DFT results

At the r2SCAN level, MgPt7Ge2Bi2 (I4/mmm) shows an occupation n_6s per Bi atom of 1.9, a centre of gravity of the occupied Bi 6s states with respect to the Fermi energy of -11.04 eV, an occupation n_6p per Bi atom of 3.0 and a centre of gravity of the occupied Bi 6p states with respect to the Fermi energy of -3.51 eV.

According to HSE06, IrSnSe (P21/c) has an atomic volume of 20 A^3/atom.

At the r2SCAN level, Al12Mn (Im-3) (absolute temperature 600 K) shows a median free path of the heat carriers of 5.5 nm, a median group velocity v_g of the heat carriers of 3.5 km/s and a median heat-carrier lifetime of 1.5 ps.

According to r2SCAN, the BeZnSe2 (010) surface (Pmc2_1) (outermost layer Se, subsurface Be) has an outward relaxation of surface Se atoms relative to the slab center of 0.11 Å.

At the HSE06+SOC level, AuCuSe4 (P2_1/m) shows an undoped thermopower S at 600 K with relaxation time inversely proportional to the DOS of -295 uV/K and an undoped thermopower S at 900 K with relaxation time inversely proportional to the DOS of -216 uV/K.

At the HSE06 level, VZrHf2N4 (Pmmm) (lattice fixed to that of Hf2ZrTiN4) shows a magnetization M of 0.3 μB per atom.

According to HSE06, Ga2Ag2MgSr (P-3m1) has a wavenumber of the lowest-lying optical phonon at the Brillouin zone centre (negative if imaginary) of 60.65 cm⁻¹.

At the PBEsol level, Zn5MgS2Se4 (Cm) (uniaxially strained by -1.5% along [001], zero transverse strain) (remark: without LO-TO splitting) shows a top zone-centre optical mode of 357 cm⁻¹.

At the HSE06+SOC level, electrons in Sc3TaO7 (C2221) shows a Seebeck coefficient α for a doping density of 1e+18/cm³ at 300 K of -606 uV/K, a Seebeck coefficient α for a doping density of 1e+19/cm³ at 300 K of -410 uV/K, a Seebeck coefficient α for a doping density of 1e+20/cm³ at 300 K of -226 uV/K and a Seebeck coefficient α for a doping density of 1e+21/cm³ at 300 K of -99 uV/K.

According to r2SCAN50, ordered In0.125Ga0.875Te0.375Se0.625 (P3m1) (-1.5% isotropic strain within the (0001) plane) has a calculated lowest direct bandgap of 3.300 eV.

At the r2SCAN level, ordered Mg0.5Cd0.5Sc (P4/mmm) shows a wavenumber of the lowest-lying optical phonon at the Brillouin zone centre (negative if imaginary) of 76.63 cm⁻¹, a phonon contribution to the basal-plane electrical resistivity at 300 K of 42.12 micro-ohm cm, a c-axis electron-phonon resistivity at 300 K of 23.48 micro-ohm cm, an electron-phonon coupling constant λ of 0.485 and an electron mean free path at 300 K of 5.534 nm.

According to GW (G₀W₀@r2SCAN), Ti3Pb2O8 (C2/m) has a calculated minimum direct band gap of 3.38 eV, a quasiparticle renormalization factor Z at the VBM of 0.76, a quasi-particle pole strength at the conduction band bottom of 0.73, a calculated E_g (with SOC) of 3.14 eV and a calculated lowest direct bandgap including spin-orbit interaction of 3.35 eV.

At the HSEsol level, chalcopyrite BeGeAs2 shows a calculated minimum direct band gap of 1.59 eV, a calculated E_g (with SOC) of 1.10 eV, a calculated density of 4.98 g/cm³ and a decomposition energy (negative if stable) of -65 meV/atom.

According to r2SCAN, Au3Ni2Hf3 (P-62m) has a wavelength of the reflectance dip of 490 nm and a reflectance at the dip minimum of 42 %.

At the r2SCAN level, K2Ge2S5·H2O (P1) shows a calculated bandgap of 3.3 eV.

At the r2SCAN level, Zr3CoNiAuAl3 (P-6) shows an occupation n_5d per Au atom of 9.5, a centre of gravity of the occupied Au 5d states with respect to the Fermi energy of -5.74 eV, an occupation n_3p per Al atom of 2.4 and a centre of gravity of the occupied Al 3p states with respect to the Fermi energy of -3.10 eV.